Within r2SCAN, hexagonal CaPt3Ga2 (P6/mmm, #191) is found to have an E_hull of 0.0 meV atom⁻¹, a crystal binding energy relative to isolated atoms of 5.07 eV/atom, a density of states at the Fermi energy of 0.20 per eV per atom, a bare electronic specific heat coefficient γ of 2.76 mJ/(mol K²), a density of 11.89 g/cm^3 and a formation energy E_f calculated with spin–orbit coupling (SOC) of -0.908 eV/atom. Within r2SCAN, orthorhombic HfIrPt (Cmcm, #63) is found to have an E_hull of 98 meV atom⁻¹, a crystal binding energy relative to isolated atoms of 7.34 eV/atom, a density of states at the Fermi energy of 0.42 per eV per atom, a bare electronic specific heat coefficient γ of 2.94 mJ/(mol K²), a density of 18.64 g/cm^3 and a formation energy E_f calculated with spin–orbit coupling (SOC) of -0.942 eV/atom.